PbCd2Sn2S5 (lead cadmium tin sulfide) [I4/mmm, tetragonal] was studied in PBE, where its unit cell volume equals 477.9 Å³ and its number of formula units Z equals 2.
Within PBE+D3(BJ), Sn2PtSe6 (tin platinum selenide) [P-3m1, trigonal] is found to have a unit cell volume of 210.9 Å³, a number of formula units Z of 1 and a volume per atom of 23.43 Å³.
Within r2SCAN, Al4SrSb2O12 [I4/m, tetragonal] is found to have a cell volume (Z = 4) of 842.1 Å³.
Within LDA, K3InCl6 [Fm-3m] is found to have a cell volume V (Z = 4) of 1154 Å³.